We ran GGA-PBEsol on Ti4TaRu3Al2 in P4mm and found that its volume per atom is 15.0 Å³/atom.
We ran r2SCAN+rVV10 on P6₃mc ZnS(0001)A [4H polytype] with an Im3̄m K(111) overlayer and found that its shortest interatomic distance across the interface is 3.01 Å and its interface dipole barrier is -2.87 eV.
We ran HSE on quadruple perovskite CdBi₂Cs₄Cl₁₂ and found that its optical dielectric constant is 3.16, its real part of the refractive index is 1.78, its birefringence Δn is 0.002, its sub-bandgap reflectance is 0.078 and its α_e is 60.5 Å³ per formula unit.
When TlHo in Pm3̄m is calculated with r²SCAN (remark: metallic, and in good metals electrons carry most of the heat), the electronic thermal conductivity κ_e at 300 K estimated using the Wiedemann-Franz law is 22 W/(m·K), the K/G is 3.21, the speed of longitudinal sound waves is 2.76 km/s, the shear sound velocity is 1.30 km/s, the average sound velocity is 1.46 km/s, the Debye temperature T_D is 146 K and the minimum phonon thermal conductivity is 0.34 W/(m·K).
We ran LAK on Sn₂PbS₂Se (110) in Cmc2₁ (slab thickness = 17.0 Å) (remark: doubtful: the cells may differ in a second way, such as a distortion that only some of them made, so their differences needn't come from the stated change) and found that its surface IP is 4.67 eV.
When Ag_Hf in a-Hf₃₃.₃₃O₆₆.₆₇ (site-averaged, E_F at VBM, μ from fcc Ag and hcp Hf) is calculated with r²SCAN (remark: the same calculation in HSE06 failed its lab check; a learned potential made the glass), the defect formation energy E_f in the 0 charge state is 12.63 eV, the defect formation energy E_f in the -1 charge state is 13.15 eV, the defect formation energy E_f in the -2 charge state is 14.37 eV and the defect formation energy E_f in the -3 charge state is 16.13 eV.
When TaHf₄C₅ (0001) in R3̄m (outermost layer C, subsurface Ta) is calculated with r²SCAN, the E_vac − E_F is 7.02 eV.
We ran r2SCAN+rVV10 on C₂₈H₂₀N₄O₁₀ in P1̄ and found that its occupation n_2p per N atom is 2.9 and its centre of gravity of the occupied N 2p states with respect to the top of the valence band is -6.46 eV.